Computed values

Compound & Space group & System & Theory & Remark & Result \\
\hline
C₆H₂₄Br₂N₄O₂ & P2₁/c & - & r2SCAN+rVV10 shifted to the HSE06 gap & - & long-wavelength refractive index 1.63; ε∞ 2.65; n at 589 nm 1.65; Δn (long-wavelength limit) 0.044; 589 nm birefringence 0.047; Abbe coefficient 51 \\
F₄ScTl & C2/c & - & r2SCAN & - & electron effective mass along [010] 0.71 mₑ; electron m* at 5° relative to the c axis 1.0 mₑ; me* at 5° from the (100) plane normal 2.6 mₑ \\
Pt/GaN junction, Pt(001) on GaN(0001), with S_N at the interface & - & 1.42 × 10¹⁴ atoms per square centimeter & HSE06 & the cell has a built-in field; a lone dopant may differ; an idealized interface; the same calculation in r2SCAN failed its lab check on Si and Ge & electron barrier height 1.81 eV; hole Schottky barrier height 1.39 eV \\
Ba₂GeZn₅ & Cmcm & - & r2SCAN & - & position of the reflectivity dip 440 nm; minimum reflectance of the dip 49 % \\